Computed values

[DFT-HSE06] chalcopyrite InGaP2, substitutional Si impurity at the Ga site (Si_Ga): (+1/0) donor level above the valence band = 1.95 eV, (+1/0) donor level below the conduction band = 0.01 eV
[r²SCAN+rVV10 with HSE06 band edges] rock-salt PbTe (Fm-3m), interstitial Te (remark: further charges may be stable): (+2/0) transition level above the valence band = 0.19 eV, (+2/0) transition level below the conduction band = 0.95 eV
[DFT-HSE06] bixbyite In2O3 (Ia-3), defect pair of a substitutional Mg impurity at the In site and a substitutional Zr impurity at the In site (Mg_In–Zr_In): (+1/0) donor level above the valence band = 0.41 eV, (+1/0) donor level below the conduction band = 2.19 eV
[r²SCAN+rVV10 with HSE06 band edges] sphalerite ZnTe, substitutional Hf impurity at the Zn site (Hf_Zn): (-1/-2) double acceptor level above the valence band = 2.14 eV
[r²SCAN+rVV10 with HSE06 band edges] Zn2TeSe (P3m1), V on Zn's site, site 1b at 1/3 2/3 0.47: (+1/0) donor level above the valence band = 0.68 eV, (+1/0) donor level below the conduction band = 0.82 eV
[DFT-HSE06] Ge2P2S6 (Pc), Cl on S's site, site 2a at 0.48 0.45 0.28: (+1/-1) transition level above the valence band = 1.38 eV, (+1/-1) transition level below the conduction band = 1.51 eV
[DD-RSH-CAM] tetragonal Ga2SiSe (I-42d), Si monovacancy (V_Si) (remark: further charges may be stable): (+2/0) transition level above the valence band = 0.53 eV, (+2/0) transition level below the conduction band = 1.30 eV, (0/-1) acceptor level above the valence band = 0.67 eV, (0/-1) acceptor level below the conduction band = 1.15 eV, (-1/-2) double acceptor level above the valence band = 0.85 eV, (-1/-2) double acceptor level below the conduction band = 0.98 eV
[DFT-HSE06] Bi2Si3O9 (P63/m), interstitial Si: (+4/+3) transition level above the valence band = 2.77 eV, (+4/+3) transition level below the conduction band = 2.32 eV, (+3/+2) triple donor level above the valence band = 2.82 eV, (+3/+2) triple donor level below the conduction band = 2.26 eV, (+2/+1) double donor level above the valence band = 3.32 eV, (+2/+1) double donor level below the conduction band = 1.77 eV